DFT results

Task: estimate the r2SCAN result for Sc3Zr5Ga2C5Br [R3m].
Answer: calculated bandgap energy 0.00 eV